Calculated properties

| compound | space group | case | method | remark | result | expt. |
|---|---|---|---|---|---|---|
| Sc3Zn8 | Immm | - | r²SCAN | - | bulk resistivity times mean free path along the axis where the product is largest 23.8 ×10⁻¹⁶ Ω m² | - |
| Ti6AlSb | Amm2 | Mössbauer hyperfine parameters of 121Sb | r²SCAN | - | antimony isomer shift referenced to InSb 2.83 mm/s; Sb quadrupole interaction eQV_zz -1.46 mm/s; electric field gradient V_zz at Sb 3.32 ×10²¹ V/m²; Sb-site field-gradient asymmetry parameter 0.72 | - |
| orthorhombic SrRuO3 (010)/cubic GaAs (100) | - | - | r2SCAN+rVV10 with HSE06 band edges | this method failed a lab check: a barrier's change between two metals on one substrate | n-type Schottky barrier height 0.72 eV; p-type Schottky barrier height 0.59 eV | - |
| CdZn2O3 | Cc | neutral Cd vacancy, supercell of 36 atoms | r²SCAN | - | average outward displacement of the defect's nearest neighbors 0.136 Å; greatest distance moved by any host atom 0.205 Å | - |
| CuPtAsS2 | Cmc2_1 | valence-band holes | HSE06 + SOC | - | (S²σ/τ)_max at T = 300 K 3.4 ×10¹⁰ W/(m K² s); (S²σ/τ)_max at T = 600 K 11 ×10¹⁰ W/(m K² s); (S²σ/τ)_max at T = 900 K 24 ×10¹⁰ W/(m K² s) | - |
| SrCrF6 | Fm-3m | - | r2SCAN+U | - | calculated energy gap 1.13 eV | - |
| Ni9RuGa2 | P4/mmm | - | r²SCAN | - | μ_0M 0.51 T; spin polarization of the density of states at the Fermi level -41 % | - |
| Sc6Pt5Ga | P2/m | - | r²SCAN | - | stiffness coefficient c46 0.0 GPa | - |
| YMnGe | Pnma | - | r²SCAN | - | plasma energy ħω_p 1.18 eV; square root of the mean-square Fermi velocity 1.41 ×10⁵ m/s; λ × ρ_0 53.5 ×10⁻¹⁶ Ω m²; ħω_p,min 0.92 eV; largest principal plasma frequency 1.45 eV; electrical resistivity times electron mean free path (ρ·λ) for transport along the best axis 37.1 ×10⁻¹⁶ Ω m² | - |
| Cr3Si | Pm-3n | - | HSEsol | - | calculated energy gap 0.00 eV | band gap = 0 eV (A15, metallic, no gap) |
| Sr2PdO3 | Immm | - | r2SCAN+rVV10 | - | theoretical density 6.13 g/cm³; energy above the convex hull of competing phases -39 meV/atom; cohesive energy E_c 5.14 eV atom⁻¹ | density = 6.06 g/cm³ (X-ray density, X-ray powder diffraction) |
| C10H12Br2CuN4O2 | P-1 | - | r2SCAN+rVV10 | - | electron m* (∥ a) 31 m_0 | - |